Computed values

Within r2SCAN, Sn7Ge9O24 (R3) is found to have a volume of the conventional unit cell (hexagonal axes) of 1836 Å³ and a number of formula units Z of 3.
NiO₄Zn₃ (Cm, monoclinic) was studied in r²SCAN+U, where its unit cell volume equals 374.7 Å³ and its number of atoms in the cell equals 32.